| Crystal | Space group | System | Method | Result |
|---|---|---|---|---|
| tetragonal Ce₅Ga₂Ge | I4/mcm, no. 140 | - | r²SCAN | cohesive energy (E_coh) 4.25 eV atom⁻¹ |
| UCu2P2O10 | C2/m | +1% biaxial strain in the (010) plane | GGA-PBEsol | longest O–X distance (X = first-shell neighbor) 1.812 Å; lattice strain perpendicular to the (010) planes -0.706 % |
| trigonal GaSbHBr | P3m1, no. 156 | - | r²SCAN+rVV10 | enthalpy of formation -0.27 eV atom⁻¹ |
| monoclinic Hg₃VO₂F₆ | C2/m, no. 12 | - | r²SCAN+U+rVV10 | in-plane electron mass 0.41 m_0; m_e* (DOS) 0.42 m_0; effective density of states in the conduction band at 300 K 6.8e+18 cm^-3; ΔE to next CB (same spin) 0.52 eV; energy of the opposite-spin conduction band minimum above the CBM 0.03 eV; hole effective mass m_h* 9.5 m_0 |